[hybrid DFT (HSE06)] RuRh (space group P4/mmm): theoretical band gap = 0.00 eV